We ran PBEsol on CaNi<sub>2</sub>GeSi in P4/nmm, no. 129 and found that its unit cell volume (10 atoms) is 152.8 Å³.
We ran MACE-MPA-0 (machine-learned potential) on KFe<sub>2</sub>As<sub>2</sub> in I4/mmm, no. 139 and found that its unit cell volume is 199.6 Å³ and its number of formula units Z is 2.
We ran MACE-MPA-0 (machine-learned potential) on ScGeS in P4/nmm and found that its unit cell volume is 107.4 Å³ and its number of atoms in the cell is 6.
When Tl<sub>3</sub>NbP<sub>2</sub>Cl<sub>2</sub> in Fmm2, no. 42 is calculated with r2SCAN+rVV10, the unit cell volume is 932.6 Å³ and the number of atoms in the cell is 32.
When CaZrIr6Si4 in P6/mmm is calculated with PET-OMAD-S (machine-learned potential), the unit cell volume is 188.4 Å³, the number of atoms in the cell is 12 and the volume per atom is 15.70 Å³.
We ran PET-OMAD-S (machine-learned potential) on Ca<sub>3</sub>Mg<sub>2</sub>Au<sub>2</sub>P<sub>4</sub> in P-3m1, no. 164 and found that its unit cell volume (11 atoms) is 227.1 Å³ and its volume per atom is 20.65 Å³.
When Sr<sub>5</sub>AuP in P2<sub>1</sub>/m, no. 11 is calculated with r²SCAN, the unit cell volume (Z = 2) is 593.0 Å³.
When Dy<sub>3</sub>CuSiSe<sub>7</sub> in P6<sub>3</sub>, no. 173 is calculated with r2SCANh, the unit cell volume (Z = 2) is 549.1 Å³ and the volume per atom is 22.88 Å³.
When RbFe(CO3)(SeO3) in R3 is calculated with r2SCAN+U+rVV10, the unit cell volume (hexagonal axes) is 417.9 Å³ and the number of atoms in the cell is 30.
We ran PBE on 2H-copper(I) aluminate in P6<sub>3</sub>/mmc, no. 194 and found that its unit cell volume is 82.77 Å³ and its number of formula units Z is 2.
When Cu<sub>2</sub>ZnAl<sub>2</sub> in Pmmn, no. 59 is calculated with SevenNet-l3i5 (machine-learned potential), the unit cell volume (Z = 2) is 147.9 Å³.
We ran SevenNet-0+D3(BJ) (machine-learned potential) on MgSnO<sub>2</sub> in P4mm, no. 99 and found that its unit cell volume is 64.20 Å³, its number of atoms in the cell is 4 and its volume per atom is 16.05 Å³.
We ran PBE on ScMg2TaO6 in Fm-3m and found that its unit cell volume is 510.1 Å³ and its number of formula units Z is 4.
When Ta<sub>2</sub>Br<sub>5</sub>Cl<sub>3</sub> in Cm, no. 8 is calculated with PET-OMat-S+D3(BJ) (machine-learned potential), the unit cell volume is 547.5 Å³ and the number of atoms in the cell is 20.
When manganese phosphorus trisulfide in C2/m, no. 12 is calculated with rev-vdW-DF2, the unit cell volume (Z = 4) is 398.6 Å³ and the volume per atom is 19.93 Å³.
When Fe<sub>9</sub>O<sub>10</sub> in P-1, no. 2 is calculated with r2SCAN+U, the unit cell volume is 198.4 Å³ and the number of formula units Z is 1.